Computed values

Crystal	Space group	System	Method	Result
Ca$_{2}$VO$_{3}$	P$\bar{3}$m1	double counting: following, kelvin: 600	r²SCAN+DMFT at 600 K, paramagnetic	energy gap from paramagnetic DMFT 3.4 eV; max. long-lived local moment m$_{z}$ (DMFT, PM phase) 2.91 Bohr magnetons; largest single-axis instantaneous local moment from dynamical mean-field theory 2.99 Bohr magnetons
ScSbSe3	P21/m	at 600 K	r²SCAN+rVV10	median velocity of phonons carrying heat along the worst-conducting direction 1.4 km s⁻¹; median heat-carrier lifetime in the least thermally conductive direction 54 ps
K$_{2}$TiTeS$_{2}$	Cmcm	-	r²SCAN+rVV10	absolute value of the nuclear quadrupole coupling constant of titanium 22.8 MHz; highest Ti NQR frequency 4.81 MHz; main component V$_{zz}$ of the EFG tensor at Te 4.06 ×10²¹ V/m²; tellurium electric field gradient (EFG) asymmetry parameter 0.18; main component V$_{zz}$ of the EFG tensor at S 1.41 ×10²¹ V/m²; sulfur electric field gradient (EFG) asymmetry parameter 0.59
MgZn2-type HoRe$_{2}$	-	-	r2SCAN	imaginary part of the dielectric constant due to interband transitions at 3 eV 18; imaginary part of the dielectric constant due to interband transitions at 5 eV 11